Calculated properties

intermetallic HfAuSn (space group F-43m) by HSE06 → minimum optical phonon frequency ω_min at the Γ point (imaginary modes negative) 128.5 cm⁻¹
C6H10EuN3O11P2 (space group C2/c) by r²SCAN+rVV10 → mean net atomic charge of Eu from Bader analysis 2.28 e, mean net atomic charge of C from Bader analysis 0.52 e, mean net atomic charge of P from Bader analysis 3.67 e, mean net atomic charge of O from Bader analysis -1.21 e, mean net atomic charge of N from Bader analysis -0.57 e, mean net atomic charge of H from Bader analysis 0.22 e
CoPtTe4 (space group P2/m) by r²SCAN+rVV10 → mean Co Bader volume 12.3 Å^3, mean Pt Bader volume 20.9 Å^3, mean Te Bader volume 27.3 Å^3
NaAu(SO4)2 (space group P21/c) by r²SCAN → E_f -1.29 eV per atom
LiRuIn2 (space group Fm-3m), (100) surface, ending in LiRu over 2 In by r²SCAN → work function Φ 3.50 eV
intermetallic Sr2PdPt3 (space group R-3m) by r²SCAN → rigidity modulus 49.1 GPa, elastic modulus (E) 130 GPa, Poisson ratio 0.32, ρ_calc 12 g/cm3, bulk modulus 120 GPa, Ranganathan–Ostoja-Starzewski anisotropy index 0.18
intermetallic Ba2Mg6CuZn (space group Fm-3m) by r²SCAN → Ba 5d partial density of states at the Fermi level per eV per Ba atom 0.71, Cu 3d partial density of states at the Fermi level per eV per Cu atom 0.047, Zn 3d partial density of states at the Fermi level per eV per Zn atom 0.005
VFeRu (space group P-3m1) by r²SCAN → density of states at the Fermi level 0.53 per eV per atom
Sn2SbTe2 (space group R3m), temperature: 300, bands: hse06, carriers: electrons, doping: 19 by AMSET without the carriers' screening of phonons (r²SCAN's bands fitted to HSE06's, with spin-orbit coupling) → AMSET electron drift mobility at T = 300 K 1304 cm² V⁻¹ s⁻¹, AMSET electron mobility along the second-best axis at 300 K 1793 cm² V⁻¹ s⁻¹, relative contribution of polar optical phonons to electron scattering in the pure crystal at 300 K 72 %, 1/τ_POP (electrons, pure crystal, 300 K) 10.0 per ps, μn from AMSET at 300 K and 10¹⁹ electrons/cm³ 844 cm² V⁻¹ s⁻¹, electrical conductivity σ calculated with AMSET for 10¹⁹ cm⁻³ electron doping at 300 K 1365 S/cm
SrGe2 (strontium digermanide) (space group P-3m1), mobile holes (h⁺) by r²SCAN+SOC (remark: The undoped crystal's own electrons and holes change the coefficient by 10 μV/K or more up to 10²⁰ per cm³ at 300 K, up to 10²⁰ at 600 K and up to 10²⁰ at 900 K, and the second set's often at heavier doping and lower temperature too. Those values, of which some even have their sign reversed, hang on the overlap, and on giving electrons and holes the same relaxation time. r2SCAN can close a real gap. HSE06 gives these bands no gap) → thermopower S with 1e+18 carriers/cm³ at 900 K -41 uV/K, thermopower S with 1e+19 carriers/cm³ at 900 K -40 uV/K, thermopower S with 1e+20 carriers/cm³ at 900 K -29 uV/K, thermopower S with 1e+21 carriers/cm³ at 900 K 31 uV/K
LiHoO2 (space group P21/c) by r²SCAN → DOS effective mass md* of the conduction band 0.47 m_e, conduction-band effective DOS at 300 K 8.1e+18 cm^-3, ΔE to next CB 1.24 eV, hole eff. mass 1.6 m_e, density-of-states mass md* for holes 5.6 m_e, hole effective density of states (Nv) at 300 K 3.4e+20 cm^-3
Cu3ZnO4 (space group P42/mmc) by r²SCAN → V/N 11.0 Å³ per atom
SrS (strontium sulfide) (space group P63/mmc) by r²SCAN → ρ_calc 3.60 g/cm3, cohesive energy 4.72 eV per atom [expt.: SrS (Fm-3m): density = 3.643 g/cm³, cohesive energy = 212 kcal/mol (0 K)]
Sc8Au2C3N3 (space group P-3m1) by r²SCAN → ħω_p 2.71 eV, Fermi-surface rms average of vF 2.96 ×10⁵ m/s, ρ0λ product 23.0 ×10⁻¹⁶ Ω m², lowest plasma frequency ωp 0.54 eV, ωp,max 3.29 eV, ρ0λ along the best axis 15.7 ×10⁻¹⁶ Ω m²
intermetallic Ca2LaIr (space group Cmcm) by r²SCAN+rVV10 → lightness in the CIE L*a*b* color space 75, colour parameter a* 2, yellowness (b*) 5, CIELAB chroma 6
In2Al4P3As3 (space group P3m1), +2% biaxial strain in the (0001) plane by PET-OMAD-S (machine-learned potential) → minimum optical phonon frequency ω_min at the Γ point (imaginary modes negative) 34.80 cm⁻¹
non-crystalline Ge0.48Si0.12Se0.4 by r²SCAN+rVV10 (remark: a learned potential made the glass) → optical dielectric constant 14.6, static dielectric constant (electronic + ionic) 23.6
Ti3N2S2 (space group P-3m1) by r²SCAN → E_f -1.58 eV per atom
Ru4AuAl5 (space group P4/mmm) by r²SCAN → mean Ru Bader volume 22.2 Å^3, mean Au Bader volume 22.8 Å^3, mean Al Bader volume 5.2 Å^3
YbAgAuSi2 (ytterbium silver gold silicide) (space group I-4m2) by r²SCAN → Ag-site Vzz -2.21 ×10²¹ V/m², ηQ(Ag) 0.00, Si-site Vzz 0.70 ×10²¹ V/m²
Lu2O (lutetium oxide) (space group P-3m1) by HSE12s → calculated band gap 0.00 eV
w-BN (space group P63mc), In substituting for B, 1 in 36 by LDA → calculated widest band gap in the vicinity of the Fermi level 4.792 eV, calculated ε(lowest unoccupied) − ε(highest occupied) 4.792 eV [expt.: undoped BN (h-BN, P63/mmc): band gap = 6.1 eV]
CsKLiBr3 (cesium potassium lithium bromide) (space group Cmcm) by r²SCAN+rVV10 → absolute value of eQV_zz/h at the potassium nucleus 1.22 MHz, highest NQR transition frequency for K 0.635 MHz, Li-site Vzz -0.081 ×10²¹ V/m², ηQ(Li) 0.02, absolute value of eQV_zz/h at the lithium nucleus 0.078 MHz, highest NQR transition frequency for Li 0.039 MHz
intermetallic CaAgAu2 (space group Cmcm) by r²SCAN → interband part of Im ε(ω) at a photon energy of 0.5 eV 42, interband part of Im ε(ω) at a photon energy of 0.75 eV 39, interband part of Im ε(ω) at a photon energy of 1 eV 46, interband part of Im ε(ω) at a photon energy of 1.25 eV 35, interband part of Im ε(ω) at a photon energy of 1.5 eV 21, interband part of Im ε(ω) at a photon energy of 2 eV 10